Calculated properties

| compound | space group | case | functional | result |
|---|---|---|---|---|
| melilite Sr2CoSi2O7 (110) surface | - | terminated by SiO over 2 O and, on the other side, terminated by Sr over 2 O | r²SCAN+U | averaged surface energy E_surf 1.23 J/m^2; empty surface state depth below E_C 0.96 eV; directionally averaged mean tensile surface stress f -0.3 N/m |
| Y3Ir2PdIn2Sn (131) surface | Amm2 | terminated by 0.5 Pd (out of PdIn) over 2 Ir and, on the other side, terminated by Pd0.5In (out of PdIn) over Y | r2SCAN | averaged surface energy E_surf 1.23 J/m^2; directionally averaged mean tensile surface stress f 1.1 N/m |
| Rh2P (100) surface | Fm-3m | terminated by P over 2 Rh and, on the other side, terminated by 2 Rh over P | r2SCAN | averaged surface energy E_surf 2.14 J/m^2; directionally averaged mean tensile surface stress f 2.4 N/m |
| La6Mg23Sb (111) surface | Fm-3m | terminated by Mg over 4 Mg and, on the other side, terminated by 3 Mg over 3 La | r2SCAN | averaged surface energy E_surf 1.01 J/m^2; directionally averaged mean tensile surface stress f 0.0 N/m |